formula & space group & functional & result \\
\hline
Li4Ag4Se3S & Cm & r2SCAN & unit cell volume 468.1 Å³; number of atoms in the cell 24 \\
EuAgSF & P4/nmm, no. 129 & HSE06 & unit cell volume (8 atoms) 151.1 Å³ \\